Computed values

Within DFT (r2SCAN), Zr8Co2Ru (C2/m) is found to have a bulk elastic modulus of 118 GPa.